Task: estimate the PET-OMat-S (machine-learned potential) result for Ba2CoNiN2 (space group Pmmm).
Answer: volume of the unit cell 113.9 Å³ and number of formula units Z 1

Task: estimate the r²SCAN+D3(BJ) result for vanadium telluride (V₂Te) (space group P4/nmm).
Answer: volume of the conventional unit cell (Z = 2) 107.0 Å³